DFT results

Be on InAs(001)
functional: DFT (r2SCAN)
interface energy: 1.49 J/m²

TiNi2Ga in contact with 4H-SiC (0001)
functional: DFT (r2SCAN)
interface energy: 1.80 J/m²